Simulation summary

Crystal, Symmetry, Functional, Reflectance at 450 nm [%], Reflectance at 550 nm [%], Reflectance at 633 nm [%], Reflectance at 650 nm [%]
MgZr2Rh3, P4/mmm, r2SCAN, 41, 41, 49, 50